Calculations on monoclinic AuCaCu (C2/m) with DFT (r2SCAN) yield an elastic stiffness C44 of 26.4 GPa, an elastic stiffness C55 of 28.8 GPa, an elastic stiffness C66 of 28.0 GPa, an elastic stiffness C15 of 8.3 GPa, an elastic stiffness C25 of 18.1 GPa and an elastic stiffness C35 of 2.6 GPa.
Calculations on Sc3Rh5B2 (P4/mbm) with DFT (r2SCAN) yield an elastic stiffness C11 of 304 GPa, an elastic stiffness C12 of 125 GPa, an elastic stiffness C13 of 134 GPa, an elastic stiffness C33 of 308 GPa, an elastic stiffness C44 of 91.5 GPa and an elastic stiffness C66 of 107 GPa.
Calculations on monoclinic PtRh$_{6}$Sn (C2/m) with DFT (r2SCAN) yield an elastic stiffness C46 of 1.2 GPa.
Calculations on orthorhombic CuGa$_{3}$Zr$_{4}$ (Pmm2) with DFT (r2SCAN) yield an elastic stiffness C11 of 143 GPa, an elastic stiffness C12 of 124 GPa, an elastic stiffness C13 of 79.1 GPa, an elastic stiffness C22 of 190 GPa, an elastic stiffness C23 of 64.3 GPa and an elastic stiffness C33 of 249 GPa.
With DFT (r2SCAN), we obtain for monoclinic AgB$_{2}$Ba$_{2}$O$_{6}$ (C2/m) an elastic stiffness C11 of 67.9 GPa, an elastic stiffness C12 of 47.9 GPa, an elastic stiffness C13 of 37.0 GPa, an elastic stiffness C22 of 203 GPa, an elastic stiffness C23 of 69.0 GPa and an elastic stiffness C33 of 123 GPa.
Calculations on orthorhombic AuBaMg$_{4}$ (Pmma) with DFT (r2SCAN) yield an elastic stiffness C11 of 49.7 GPa, an elastic stiffness C12 of 30.4 GPa, an elastic stiffness C13 of 21.8 GPa, an elastic stiffness C22 of 49.7 GPa, an elastic stiffness C23 of 23.4 GPa and an elastic stiffness C33 of 44.1 GPa.
With DFT (r2SCAN), we obtain for rhombohedral Al$_{4}$As$_{4}$SeZn (R3m) an elastic stiffness C11 of 137 GPa, an elastic stiffness C12 of 45.4 GPa, an elastic stiffness C13 of 37.0 GPa, an elastic stiffness C33 of 146 GPa, an elastic stiffness C44 of 36.7 GPa and an elastic stiffness C14 of -12.5 GPa.
With DFT (r2SCAN), we obtain for trigonal Au$_{2}$Pd$_{7}$ (P$\bar{3}$1m) an elastic stiffness C11 of 264 GPa, an elastic stiffness C12 of 141 GPa, an elastic stiffness C13 of 129 GPa, an elastic stiffness C33 of 266 GPa, an elastic stiffness C44 of 40.6 GPa and an elastic stiffness C15 of 19.8 GPa.